First-principles data

hybrid DFT (HSE06) predicts that Ba2CoRhO6 (I4/mmm) has a computed bandgap Eg for a single spin orientation of 2.89 eV. r²SCAN + SOC predicts that RbCaRhCl6 (P312) has a valence-band spin splitting of 72 meV and a spin splitting ΔCB of 1 meV. DFT (r2SCAN) gives NiIrGa2 (P4/mmm) a density of states at the Fermi level with spin-orbit coupling of 0.36 per eV per atom. DFT (r2SCAN) gives Y8Ni2Pd (C2/m) a Bader volume averaged over Y sites of 21.4 Å3, a Bader volume averaged over Ni sites of 34.1 Å3 and a Bader volume averaged over Pd sites of 41.5 Å3. DFT (r2SCAN) gives NbMnAl (Imma) a largest spin magnetic moment in an atom-centered sphere of 3.09 Bohr magnetons and an energy of the lowest competing magnetic order relative to the lowest altermagnetic order of -31 meV per magnetic atom. DFT (r2SCAN) gives La2Pd2O5 (P42/m) a combined compliance S11 + S12 (0 K) of 4.11 1/TPa, an elastic compliance constant s13 at T = 0 K of -1.39 1/TPa and an elastic compliance constant s33 at T = 0 K of 4.51 1/TPa. As measured, Co (hcp, P63/mmc) has a saturation magnetisation of 1.817 T. r²SCAN + SOC gives Co (P4132) a spin part of the magnetisation of 1.94 T. r²SCAN+rVV10 predicts that a-Al0.72Sr0.17Si0.11O1.033N0.291 (remark: a learned potential made the glass) has a density of 3.378 g/cm³, a Young's modulus of 127 GPa, an average cation coordination number of 4.71, an average nearest-neighbor bond length of 2.015 Å and a per-atom formation energy of -2.77 eV/atom. PBEsol+D3(BJ) predicts that C17H22B10 (P-1) (at 1 GPa) has a computed smallest valence-to-conduction band gap at the same k-point of 1.977 eV. DFT (r2SCAN) predicts that Mg3Rh2Pt (P4/mmm) has an intensity reflection coefficient at 450 nm of 56 %, an intensity reflection coefficient at 550 nm of 63 %, an intensity reflection coefficient at 633 nm of 65 % and an intensity reflection coefficient at 650 nm of 65 %. r²SCAN+rVV10 predicts that amorphous 79SnO2-21SiO2 (mol%) (remark: a learned potential made the glass) has a density of 5.69 g/cm³. r²SCAN+rVV10 predicts that La2MgS4 (Pnma) has a bulk elastic modulus of 57 GPa. r²SCAN+rVV10 predicts that Tl4O3 (P2_1/m) has a computed lowest direct bandgap of 1.13 eV and a computed Eg (with SOC) of 0.85 eV. WC gives a neutral gallium-site vacancy in ordered Ga0.5Al0.5Bi (R3m) (calculated in a cell of 28 atoms) a near-Fermi-level density of states (DOS, window half-width ≈ 0.4 eV) of 0.325 states/eV per atom. r²SCAN+rVV10 predicts that the (10-11) facet of GaAlAs2O8 (P-31m) has a surface semi-local DFT electron affinity (EA) of 5.96 eV and a surface semi-local DFT ionization potential (IP) of 8.66 eV. r²SCAN + SOC gives electrons in the conduction band of Sr2Ca(BO3)2 (C2/m) a Seebeck coefficient (1e+18 cm⁻³ doping, 300 K) of -432 uV/K, a Seebeck coefficient (1e+19 cm⁻³ doping, 300 K) of -240 uV/K, a Seebeck coefficient (1e+20 cm⁻³ doping, 300 K) of -84 uV/K and a Seebeck coefficient (1e+21 cm⁻³ doping, 300 K) of -20 uV/K. DFT (r2SCAN) predicts that Y2Sc4Si6O21 (C2/m) has a computed energy gap of 5.03 eV. DFT (r2SCAN) gives ErCoSi (Pnma) (remark: 4f moments left out) a net magnetic moment μ of 0.00 μB/atom. PBEsol+SOC gives CaCoSb2 (P4/nmm) (P = 6 GPa) a net magnetic moment μ of 0.15 μB/atom. DFT (r2SCAN) gives La5CO4 (Immm) an imaginary part of the interband dielectric function at 3 eV of 2.6 and an imaginary part of the interband dielectric function at 5 eV of 2.7. DFT (r2SCAN) gives NiAs-type ZrTe (P6_3/mmc) an absorption cross section per particle volume (C_abs/V) for a small sphere immersed in water, 400 to 700 nm of 18 μm²/μm³ and an absorption cross section per particle volume (C_abs/V) for a small sphere immersed in water, 700 to 1350 nm of 5.5 μm²/μm³. As measured, Ho4Si2O7S3 (I41/amd) has a density of 6.659 g/cm³ (tetragonal, from X-ray lattice parameters). DFT (r2SCAN) gives Ho4Si2O7S3 (I4_1/amd) (remark: 4f levels left out) a distance to the convex hull of 0.0 meV per atom and a density of 6.73 g/cm³. DFT (r2SCAN) predicts that NaC4N3 (P-1) has a volume per atom of 15.5 Å^3/atom. DFT (r2SCAN) predicts that VRhGa (P-62m) (remark: The state that began with all its spins parallel has lost its moments, and lies 46 meV per spin above this order in r2SCAN, which is far less than parallel spins do in the model. So its spins don't follow the model, and none of these values can be relied on) has an average on-site plus induced spin moment μs per V of 0.79 Bohr magnetons.